Computed values

compound & symmetry & functional & result \\
\hline
BaZn(CO3)2 & R-3 & DFT-r2SCAN & unit cell volume (hexagonal axes) 372.0 Å³; number of formula units Z 3; volume per atom 12.40 Å³ \\
CdGa$_{4}$In$_{3}$Zn$_{4}$ & I4mm & PET-MAD-S 1.6 (machine-learned potential) & cell volume V 461.9 Å³; number of formula units Z 2 \\
1T-Se$_{2}$Ti & - & r²SCAN+D3(BJ) & cell volume V (Z = 1) 65.31 Å³; volume per atom 21.77 Å³ \\
AlLa$_{6}$SnZn$_{4}$ & I4/mmm & DFT-PBEsol & unit cell volume (24 atoms) 624.5 Å³ \\
SrNi3B & Imma & DFT-PBEsol & unit cell volume (20 atoms) 287.5 Å³ \\
Zr2TiSi3O12 & P2 & DFT (LDA) & cell volume 271.8 Å³; number of atoms in the cell 18 \\
CoNiSi & P-62m & DFT-PBE & unit cell volume 98.01 Å³; number of atoms in the cell 9 \\
Cu$_{4}$ScZr$_{3}$ & P4/mmm & DFT-PBEsol & cell volume (8 atoms) 134.0 Å³ \\
Cu$_{2}$GaIr & Fm-3m & PET-OMat-S (machine-learned potential) & unit cell volume 212.6 Å³; number of atoms in the cell 16; volume per atom 13.29 Å³ \\
Sc4As3Se & I4/mmm & DFT-r2SCAN & unit cell volume (16 atoms) 327.0 Å³ \\
Cs2LiInI6 & P4/mmm & CHGNet 0.3.0 (machine-learned potential) & unit cell volume 458.9 Å³; number of atoms in the cell 10 \\
cubic CaCsI$_{3}$ & - & DFT-r2SCAN & unit cell volume 235.3 Å³; number of formula units Z 1 \\
Ni2Th7O12 & I4/mmm & DFT-r2SCAN & volume of the unit cell 650.2 Å³; number of formula units Z 2 \\
Ni$_{9}$O$_{14}$ & C2 & r²SCAN+U & conventional cell volume (Z = 2) 467.8 Å³; volume per atom 10.17 Å³ \\
BrClH$_{2}$O$_{2}$Sr$_{2}$ & P3m1 & SCAN & conventional cell volume 153.5 Å³; number of atoms in the cell 8 \\
Ca3PCl3 & Pm-3m & AM05 & unit cell volume 179.7 Å³; number of formula units Z 1 \\
RuSSe & Fdd2 & DFT-r2SCAN & volume of the unit cell 812.2 Å³; number of atoms in the cell 48 \\
B5P2BiSb2 & R3m & PET-OMat-S (machine-learned potential) & cell volume (hexagonal axes, Z = 3) 485.3 Å³; volume per atom 16.18 Å³ \\
Ca3Pd4Pb13 & Pm-3n & DFT-r2SCAN & unit cell volume 1070 Å³; number of formula units Z 2 \\
Li$_{2}$MoO$_{4}$Ti & P-6m2 & DFT-PBEsol & volume of the unit cell (Z = 1) 71.07 Å³ \\
Ag$_{3}$ClS$_{3}$Te & R3m & PET-OMat-S+D3(BJ) (machine-learned potential) & unit-cell volume (hexagonal axes) 581.0 Å³; number of formula units Z 3 \\
Co4LiGaGe2 & P4/mmm & PET-OMat-S (machine-learned potential) & volume of the conventional unit cell 92.38 Å³; number of atoms in the cell 8; volume per atom 11.55 Å³ \\
hcp Cr & - & CHGNet 0.3.0 (machine-learned potential) & cell volume V (2 atoms) 23.85 Å³ \\
PdSTe & P3m1 & r²SCAN+rVV10 & cell volume V (3 atoms) 61.23 Å³ \\